First-principles data

tetragonal TiSiAs (space group P4/nmm) was studied in a learned potential, harmonic, at constant volume, on a structure that the potential relaxed and DFT didn't, where its harmonic heat capacity at 298 K by a learned potential equals 66.3 J/(mol K).